Experimentally, Mn2O3(H2O) (phase not stated) has a heat capacity of 31 cal/(mol K) (291 to 322 K). Calculations on groutite (manganese oxyhydroxide) (MnO(OH)) with r²SCAN+U yield a heat capacity at 50 K and constant volume of 5.2 J/(mol K), a heat capacity at 100 K and constant volume of 19.2 J/(mol K), a heat capacity at 200 K and constant volume of 44.4 J/(mol K), a heat capacity at 298 K and constant volume of 59.6 J/(mol K), a heat capacity at 600 K and constant volume of 79.6 J/(mol K) and a heat capacity at 1000 K and constant volume of 88.8 J/(mol K).
Calculations on ScPtGa [P-62m, No. 189] with DFT (r2SCAN) yield a distance to the convex hull of 0.0 meV/atom, a crystal binding energy relative to isolated atoms of 5.33 eV/atom, a density of states at the Fermi energy of 0.69 per eV per atom, an unrenormalised electronic heat capacity coefficient of 4.86 mJ/(mol K²), a D_calc of 9.94 g/cm^3 and a DFT+SOC formation energy of -1.142 eV/atom.
Calculations on Fe3Sn2 in which bismuth replaces 2 of 8 tin atoms with DFT (r2SCAN) (remark: it fails the test of stability) yield a volume change on formation from the elements of -11.6 %, a formation energy (E_form) of 0.0920 eV/atom and an E(compound) − E(competing phases) of 0.092 eV/atom.
Calculations on CaSb [P-62m] with r²SCAN+rVV10 yield a distance to the convex hull of 0.0 meV/atom, a crystal binding energy relative to isolated atoms of 3.60 eV/atom, a density of states at the Fermi energy of 0.19 per eV per atom, an unrenormalised electronic heat capacity coefficient of 0.88 mJ/(mol K²), a D_calc of 4.18 g/cm^3 and a DFT+SOC formation energy of -1.091 eV/atom.
With r²SCAN+rVV10, we obtain for CaLaAuTe3 [Cmcm, No. 63] a heat capacity at 50 K and constant volume of 84.0 J/(mol K), a heat capacity at 100 K and constant volume of 126.0 J/(mol K), a heat capacity at 200 K and constant volume of 142.8 J/(mol K), a heat capacity at 298 K and constant volume of 146.4 J/(mol K), a heat capacity at 600 K and constant volume of 148.8 J/(mol K) and a heat capacity at 1000 K and constant volume of 149.4 J/(mol K).
With PBEsol+DMFT, we obtain for the CrMn2Al (110) surface [P4/mmm, No. 123] (thickness t = 8.0 Å) an electronic heat capacity coefficient of 31.972 mJ/(mol K²).
Calculations on TaFe2Pd8 [C2/m] with DFT (r2SCAN) yield a distance to the convex hull of 38 meV/atom, a crystal binding energy relative to isolated atoms of 4.81 eV/atom, a density of states at the Fermi energy of 0.54 per eV per atom, an unrenormalised electronic heat capacity coefficient of 13.9 mJ/(mol K²), a D_calc of 11.74 g/cm^3 and a DFT+SOC formation energy of -0.256 eV/atom.
Calculations on Ca2Pd6BSb [R-3m] with DFT (r2SCAN) yield a distance to the convex hull of 59 meV/atom, a crystal binding energy relative to isolated atoms of 4.39 eV/atom, a density of states at the Fermi energy of 0.43 per eV per atom, an unrenormalised electronic heat capacity coefficient of 10.2 mJ/(mol K²), a D_calc of 7.56 g/cm^3 and a DFT+SOC formation energy of -0.638 eV/atom.
Calculations on Ni6InSb [P-6m2] with PBEsol+DMFT yield an electronic heat capacity coefficient of 15.832 mJ/(mol K²).
With DFT (r2SCAN), we obtain for Ca3Rh4Sn4 [I-43m, No. 217] a distance to the convex hull of 19 meV/atom, a crystal binding energy relative to isolated atoms of 4.42 eV/atom, a density of states at the Fermi energy of 0.41 per eV per atom, an unrenormalised electronic heat capacity coefficient of 10.6 mJ/(mol K²), a D_calc of 6.57 g/cm^3 and a DFT+SOC formation energy of -0.687 eV/atom.
With DFT (r2SCAN), we obtain for VMoIrSi [F-43m, No. 216] a distance to the convex hull of 96 meV/atom, a crystal binding energy relative to isolated atoms of 6.04 eV/atom, a density of states at the Fermi energy of 0.24 per eV per atom, an unrenormalised electronic heat capacity coefficient of 2.28 mJ/(mol K²), a D_calc of 11.3 g/cm^3 and a DFT+SOC formation energy of -0.509 eV/atom.
With DFT (r2SCAN), we obtain for Pd5Al with Ag on 6 of 20 Pd sites a volume change on formation from the elements of -3.15 %, a formation energy (E_form) of -0.434 eV/atom and an E(compound) − E(competing phases) of 0.012 eV/atom.
With DFT (r2SCAN), we obtain for ordered Zr0.5Ti0.5As [P6_3mc, No. 186] a distance to the convex hull of 9 meV/atom, a crystal binding energy relative to isolated atoms of 5.22 eV/atom, a density of states at the Fermi energy of 0.41 per eV per atom, an unrenormalised electronic heat capacity coefficient of 1.92 mJ/(mol K²) and a D_calc of 6.35 g/cm^3.
With DFT (r2SCAN), we obtain for TaRhGe [Pnma, No. 62] a heat capacity at 50 K and constant volume of 20.1 J/(mol K), a heat capacity at 100 K and constant volume of 45.9 J/(mol K), a heat capacity at 200 K and constant volume of 64.8 J/(mol K), a heat capacity at 298 K and constant volume of 69.9 J/(mol K), a heat capacity at 600 K and constant volume of 73.5 J/(mol K) and a heat capacity at 1000 K and constant volume of 74.4 J/(mol K).
With DFT (r2SCAN), we obtain for Fe2Pt9Ag [P4/mmm] a distance to the convex hull of 20 meV/atom, a crystal binding energy relative to isolated atoms of 5.48 eV/atom, a density of states at the Fermi energy of 0.71 per eV per atom, an unrenormalised electronic heat capacity coefficient of 20.2 mJ/(mol K²), a D_calc of 18.22 g/cm^3 and a DFT+SOC formation energy of -0.186 eV/atom.
Calculations on lanthanum tantalate (LaTaO4) [P2/c, No. 13] with r²SCAN, quasi-harmonic to first order, at constant pressure, with the electrons' part, if any yield a Cp(300 K) from r2SCAN of 118.2 J/(mol K).
With DFT (r2SCAN), we obtain for La4IrCu [P2_1/m, No. 11] a distance to the convex hull of 43 meV/atom, a crystal binding energy relative to isolated atoms of 4.82 eV/atom, a density of states at the Fermi energy of 1.14 per eV per atom, an unrenormalised electronic heat capacity coefficient of 16.08 mJ/(mol K²), a D_calc of 7.55 g/cm^3 and a DFT+SOC formation energy of -0.360 eV/atom.
Calculations on samarium borate (SmBO3) [P-1, No. 2] with DFT (r2SCAN) yield a heat capacity at 50 K and constant volume of 13.5 J/(mol K), a heat capacity at 100 K and constant volume of 36.5 J/(mol K), a heat capacity at 200 K and constant volume of 65.0 J/(mol K), a heat capacity at 298 K and constant volume of 82.0 J/(mol K), a heat capacity at 600 K and constant volume of 106.5 J/(mol K) and a heat capacity at 1000 K and constant volume of 117.0 J/(mol K).
With PBEsol+DMFT, we obtain for B19 TiAu [Pmma] (-0.75% uniaxial strain along [010]) an electronic heat capacity coefficient of 15.468 mJ/(mol K²).
Calculations on RbLa9Ir4O24 [I4/m, No. 87] with DFT (r2SCAN) yield a phonon entropy at 50 K of 95 J/(mol K), a phonon entropy at 100 K of 289 J/(mol K), a phonon entropy at 200 K of 650 J/(mol K), a phonon entropy at 298 K of 935 J/(mol K), a phonon entropy at 600 K of 1528 J/(mol K) and a phonon entropy at 1000 K of 1995 J/(mol K).
With DFT (r2SCAN), we obtain for Y2PdN2 [I4/mmm, No. 139] a distance to the convex hull of 8 meV/atom, a crystal binding energy relative to isolated atoms of 5.94 eV/atom, a density of states at the Fermi energy of 0.011 per eV per atom, an unrenormalised electronic heat capacity coefficient of 0.15 mJ/(mol K²) and a D_calc of 6.87 g/cm^3.
With DFT (r2SCAN), we obtain for Zr4Ir3Pt [Pm, No. 6] a distance to the convex hull of 13 meV/atom, a crystal binding energy relative to isolated atoms of 7.24 eV/atom, a density of states at the Fermi energy of 0.74 per eV per atom, an unrenormalised electronic heat capacity coefficient of 14.08 mJ/(mol K²), a D_calc of 12.71 g/cm^3 and a DFT+SOC formation energy of -1.006 eV/atom.
Calculations on Sr6Mg3Cd12As14 [P-3, No. 147] (element: Mg) with a learned potential, harmonic, on a structure that the potential relaxed and DFT didn't yield a MLIP ratio of the top to the bottom of the first phonon gap (1 if gapless) of 1.22, a ZPE (MLIP) of 24.1 meV/atom, a vibrational contribution to the entropy at T = 298 K (ML potential) of 1393 J/(mol K), a MLIP-predicted mean magnesium phonon frequency of 190 1/cm and a one-dimensional root-mean-square displacement of magnesium at 298 K (MLIP) of 0.142 Å.
With DFT (r2SCAN), we obtain for CaMgGa [Pnma] a distance to the convex hull of 0.0 meV/atom, a crystal binding energy relative to isolated atoms of 2.60 eV/atom, a density of states at the Fermi energy of 0.64 per eV per atom, an unrenormalised electronic heat capacity coefficient of 4.56 mJ/(mol K²) and a D_calc of 3.05 g/cm^3.